## monoclinic GaInPSb in #6
HSE06 results
volume of the conventional unit cell: 217.1 Å³
number of formula units Z: 2

## hexagonal Co$_{3}$Mn$_{2}$Si in #194
PET-OMat-S (machine-learned potential) results
volume of the conventional unit cell (12 atoms): 142.8 Å³
volume per atom: 11.90 Å³

## cubic H$_{4}$Ti$_{3}$ in #227
r2SCAN results
volume of the conventional unit cell: 495.6 Å³
number of formula units Z: 8

## tetragonal AgGa$_{2}$LaZn in #119
HSE12+SOC results
volume of the conventional unit cell: 205.9 Å³
number of atoms in the cell: 10

## tetragonal AgNiPtZn in #119
PBEsol results
volume of the conventional unit cell: 110.3 Å³
number of atoms in the cell: 8

## orthorhombic CoHf$_{2}$Ni$_{2}$Si$_{4}$ in #44
PBEsol results
volume of the conventional unit cell (18 atoms): 270.2 Å³
volume per atom: 15.01 Å³

## tetragonal Ca$_{2}$Mn$_{2}$O$_{6}$Sr in #139
PBE+U results
volume of the conventional unit cell: 290.4 Å³
number of atoms in the cell: 22
volume per atom: 13.20 Å³

## BiScO2S in P4mm
LDA results
volume of the conventional unit cell: 85.66 Å³
number of atoms in the cell: 5

## hexagonal AuCaSb in #186
PBE results
volume of the conventional unit cell: 151.7 Å³
number of atoms in the cell: 6

## orthorhombic Cu$_{2}$La$_{2}$O$_{5}$ in #55
SevenNet-l3i5 (machine-learned potential) results
volume of the conventional unit cell: 226.9 Å³
number of formula units Z: 2
volume per atom: 12.61 Å³

## orthorhombic Ba$_{2}$CdIn$_{2}$MgPt$_{4}$ in #21
mBEEF results
volume of the conventional unit cell: 470.7 Å³
number of formula units Z: 2

## tetragonal Nb$_{7}$W in #139
PET-OMat-S (machine-learned potential) results
volume of the conventional unit cell: 287.3 Å³
number of formula units Z: 2

## rhombohedral LaNiO$_{3}$ in #167
r2SCAN results
remark: doubtful
volume of the conventional unit cell (hexagonal axes): 337.9 Å³
number of formula units Z: 6

## hexagonal Co$_{3}$W$_{4}$ in #191
r2SCAN results
volume of the conventional unit cell: 93.80 Å³
number of formula units Z: 1
volume per atom: 13.40 Å³

## monoclinic Al$_{3}$InP$_{2}$Sb$_{2}$ in #5
PET-OMAD-S (machine-learned potential) results
volume of the conventional unit cell: 407.4 Å³
number of formula units Z: 2

## tetragonal Mg$_{2}$SeTe in #122
r2SCAN+D4 results
volume of the conventional unit cell: 472.0 Å³
number of formula units Z: 4

## triclinic Ca$_{20}$Ge$_{9}$O$_{44}$Si$_{3}$ in #1
r2SCAN results
volume of the conventional unit cell (76 atoms): 1019 Å³

## orthorhombic Pd$_{5}$Sc$_{6}$Zn in #65
r2SCAN results
volume of the conventional unit cell: 431.0 Å³
number of formula units Z: 2

## tetragonal CGaSc$_{2}$Zr in #123
HSE06 results
volume of the conventional unit cell: 88.88 Å³
number of formula units Z: 1

## Mg6Tl2N in Fm-3m
r2SCAN+D3(BJ) results
volume of the conventional unit cell (Z = 4): 671.8 Å³
volume per atom: 18.66 Å³

## trigonal N$_{4}$Sc$_{2}$Ti$_{3}$ in #164
BEEF-vdW results
volume of the conventional unit cell (Z = 1): 102.4 Å³

## monoclinic AuLaO$_{3}$ in #11
SevenNet-l3i5 (machine-learned potential) results
volume of the conventional unit cell (10 atoms): 162.6 Å³

## trigonal C$_{4}$Ge$_{2}$Si$_{5}$Sn in #156
PBEsol results
volume of the conventional unit cell: 169.0 Å³
number of atoms in the cell: 12
volume per atom: 14.09 Å³

## TbVGe in Pnma
PBE results
volume of the conventional unit cell: 240.1 Å³
number of atoms in the cell: 12